Zn3RhY (space group #11) was studied in r2SCAN meta-GGA, where its closest Rh–Zn contact distance equals 2.48 angstrom, its first-neighbor distance r(Zn–Zn) equals 2.56 angstrom and its closest Y–Rh contact distance equals 2.88 angstrom.